First-principles data

| Formula | Space group | Theory | Remark | Result |
|---|---|---|---|---|
| Mn-Fe-Pt-Ni compound Mn4FePtNi4 | No. 83 | HSE06 hybrid DFT | doubtful: it relaxed to a cell whose proportions differ from the given one's by over 8% | conventional cell volume 136.0 Å³; number of atoms in the cell 10 |
| Ti-Ru-Cu compound Ti6RuCu3 | No. 99 | r²SCAN+rVV10 | - | volume of the unit cell 146.4 Å³; number of formula units Z 1; volume per atom 14.64 Å³ |